[r²SCAN] Ca2Cu4GeSi (P-3m1, no. 164): imaginary part of the interband dielectric function at 3 eV = 8.6, imaginary part of the interband dielectric function at 5 eV = 5.8
[r²SCAN] Y2NbIr3 (P63/mmc, no. 194), tantalum substituting for niobium, on 1 of 6 sublattice sites: N(E) within ~0.4 eV of EF = 0.633 states/eV per atom
[r²SCAN] spinel cadmium chromium selenide: spontaneous magnetization = 0.44 T; vs experiment: saturation magnetisation = 0.45 T (extrapolated to 0 K)
[r²SCAN] Ta3Co2Sb2(001) surface (I4/mmm, no. 139), slab: large: DFT-r2SCAN adsorption energy of atomic fluorine = 0.73 eV